{"compound": "Sr3CrO5", "space_group": "I4/mcm", "method": "r2SCAN+U", "hull distance [meV atom⁻¹]": 30, "calculated density [g/cc]": 4.93}
{"compound": "CdCaLi2Sb2", "space_group": "Pmc2_1", "method": "r²SCAN", "hull distance [meV atom⁻¹]": 23, "cohesive energy [eV/atom]": 2.67, "calculated density [g/cc]": 4.60, "ΔEf with SOC [eV/atom]": -0.773}
{"compound": "CdCuAgSiTe4", "space_group": "I-4", "method": "r2SCAN+rVV10", "hull distance [meV atom⁻¹]": 12, "cohesive energy [eV/atom]": 3.13, "calculated density [g/cc]": 5.85, "ΔEf with SOC [eV/atom]": -0.184}
{"compound": "CaMgZn2O4", "space_group": "I-42m", "method": "r²SCAN", "hull distance [meV atom⁻¹]": 115, "cohesive energy [eV/atom]": 4.51, "calculated density [g/cc]": 4.18}
{"compound": "NbNaO2F2", "space_group": "P2_1/c", "method": "r²SCAN", "hull distance [meV atom⁻¹]": 0.0, "cohesive energy [eV/atom]": 5.58, "calculated density [g/cc]": 3.88}
{"compound": "Cs2SrBr3Cl", "space_group": "Immm", "method": "r2SCAN+rVV10", "hull distance [meV atom⁻¹]": 45, "cohesive energy [eV/atom]": 3.62, "calculated density [g/cc]": 3.53}
{"compound": "Na5NpO6", "space_group": "C2/m", "method": "r²SCAN", "hull distance [meV atom⁻¹]": 0.0, "cohesive energy [eV/atom]": 4.50, "calculated density [g/cc]": 4.83, "ΔEf with SOC [eV/atom]": -2.306}
{"compound": "ordered TlTe0.5S1.5", "space_group": "Pnma", "method": "r2SCAN+rVV10", "hull distance [meV atom⁻¹]": 0.0, "cohesive energy [eV/atom]": 3.02, "calculated density [g/cc]": 6.44, "ΔEf with SOC [eV/atom]": -0.229}
{"compound": "UY2Sr3P6", "space_group": "C2/m", "method": "r2SCAN+rVV10", "hull distance [meV atom⁻¹]": 26, "cohesive energy [eV/atom]": 4.95, "calculated density [g/cc]": 4.74, "ΔEf with SOC [eV/atom]": -1.486}
{"compound": "C18H26N2O14S2", "space_group": "P-1", "method": "r2SCAN+rVV10", "hull distance [meV atom⁻¹]": 155, "cohesive energy [eV/atom]": 4.68, "calculated density [g/cc]": 1.69}
{"compound": "Al2ZnTe3Se", "space_group": "P1", "method": "r2SCAN+rVV10", "hull distance [meV atom⁻¹]": 13, "cohesive energy [eV/atom]": 3.41, "calculated density [g/cc]": 4.79, "ΔEf with SOC [eV/atom]": -0.637}
{"compound": "Na2Mo2O5(SeO3)2", "space_group": "C2/c", "method": "r²SCAN", "hull distance [meV atom⁻¹]": 0.0, "cohesive energy [eV/atom]": 4.63, "calculated density [g/cc]": 4.14}
{"compound": "LaLiRbBr5", "space_group": "C2/c", "method": "r2SCAN+rVV10", "hull distance [meV atom⁻¹]": 83, "cohesive energy [eV/atom]": 3.78, "calculated density [g/cc]": 3.61}
{"compound": "NaK5O2Br2", "space_group": "Amm2", "method": "r2SCAN+rVV10", "hull distance [meV atom⁻¹]": 13, "cohesive energy [eV/atom]": 2.98, "calculated density [g/cc]": 2.65}
{"compound": "CdAg2SiSe3S", "space_group": "Cm", "method": "r2SCAN+rVV10", "hull distance [meV atom⁻¹]": 43, "cohesive energy [eV/atom]": 3.40, "calculated density [g/cc]": 5.33}
{"compound": "Ru3Sr2O10", "space_group": "P-1", "method": "r²SCAN", "hull distance [meV atom⁻¹]": 47, "cohesive energy [eV/atom]": 5.07, "calculated density [g/cc]": 5.75}
{"compound": "Cs2MoAs2O9", "space_group": "P-1", "method": "r²SCAN", "hull distance [meV atom⁻¹]": 0.0, "cohesive energy [eV/atom]": 4.56, "calculated density [g/cc]": 4.27}
{"compound": "B8 magnesium telluride", "method": "r2SCAN+rVV10", "hull distance [meV atom⁻¹]": 23, "cohesive energy [eV/atom]": 3.17, "calculated density [g/cc]": 4.85, "ΔEf with SOC [eV/atom]": -0.997, "measured": "MgTe (phase not stated): cohesive energy = 132 kcal/mol, or 2.86 eV per atom (four-coordinate structure); MgTe (wurtzite (B4), P63mc): formation enthalpy = -208 kJ/mol (298 K); MgTe (wurtzite, P63mc): density = 3.85 g/cm³"}
{"compound": "CaHfGe2O7", "space_group": "C2", "method": "r²SCAN", "hull distance [meV atom⁻¹]": 0.0, "cohesive energy [eV/atom]": 5.98, "calculated density [g/cc]": 5.40, "ΔEf with SOC [eV/atom]": -2.699}
{"compound": "MgLaPH2", "space_group": "P4mm", "method": "r²SCAN", "hull distance [meV atom⁻¹]": 74, "cohesive energy [eV/atom]": 3.57, "calculated density [g/cc]": 3.75}
{"compound": "SbTeCl", "space_group": "P6_3mc", "method": "r2SCAN+rVV10", "hull distance [meV atom⁻¹]": 4, "cohesive energy [eV/atom]": 2.76, "calculated density [g/cc]": 5.05, "ΔEf with SOC [eV/atom]": -0.546}
{"compound": "AlRb6Sb3", "space_group": "P2_1/m", "method": "r2SCAN+rVV10", "hull distance [meV atom⁻¹]": 0.0, "cohesive energy [eV/atom]": 2.28, "calculated density [g/cc]": 3.79, "ΔEf with SOC [eV/atom]": -0.574}
{"compound": "PaBiCs2O6", "space_group": "Fm-3m", "method": "r²SCAN", "hull distance [meV atom⁻¹]": 26, "cohesive energy [eV/atom]": 4.95, "calculated density [g/cc]": 8.05, "ΔEf with SOC [eV/atom]": -2.211}
{"compound": "Ag3Rb2FrAs2", "space_group": "R-3m", "method": "r2SCAN+rVV10", "hull distance [meV atom⁻¹]": 0.0, "calculated density [g/cc]": 5.96, "ΔEf with SOC [eV/atom]": -0.428}